Simulation summary

formula & symmetry & system & method & remark & result \\
\hline
Ru$_{3}$Co$_{5}$Si$_{8}$ & R3 & - & BLYP & - & D(E) averaged from about 0.4 eV below to about 0.4 eV above E$_{F}$ 0.599 states/eV per atom; spin polarisation in the vicinity of the Fermi level -4.07 %; max. atomic spin moment m$_{s}$ 0.198 μB \\
NbSeS & Pm & - & rev-vdW-DF2 & - & D(E) averaged from about 0.4 eV below to about 0.4 eV above E$_{F}$ 0.599 states/eV per atom \\
Fe$_{2}$Ir$_{3}$RhPt$_{3}$ & Cm & - & HSE06 & not the ground state & D(E) averaged from about 0.4 eV below to about 0.4 eV above E$_{F}$ 0.615 states/eV per atom; spin polarisation in the vicinity of the Fermi level -7.80 %; max. atomic spin moment m$_{s}$ 3.674 μB \\
MnNbCo$_{4}$ & F-43m & superlattice, 1/1 stacking & PBEsol & - & D(E) averaged from about 0.4 eV below to about 0.4 eV above E$_{F}$ 1.193 states/eV per atom; spin polarisation in the vicinity of the Fermi level -41.23 %; max. atomic spin moment m$_{s}$ 3.123 μB \\
Y8P3S4 & C2/m & neutral Y vacancy (next to 3 P and 3 S), 30-atom cell & r2SCAN+SOC & - & D(E) averaged from about 0.4 eV below to about 0.4 eV above E$_{F}$ 0.335 states/eV per atom \\
Hf$_{4}$Nb$_{2}$C$_{3}$N$_{3}$ & P2/m & - & MS0 & - & D(E) averaged from about 0.4 eV below to about 0.4 eV above E$_{F}$ 0.267 states/eV per atom \\
Cs$_{2}$NbF$_{4}$ & I4/mmm & - & r2SCAN & - & D(E) averaged from about 0.4 eV below to about 0.4 eV above E$_{F}$ 0.763 states/eV per atom; highest phonon frequency at q = 0 for the cell used in the calculation 453.4 cm^-1 \\
SrY$_{2}$Al$_{9}$ & R-3m & - & M06-SX & - & D(E) averaged from about 0.4 eV below to about 0.4 eV above E$_{F}$ 0.327 states/eV per atom \\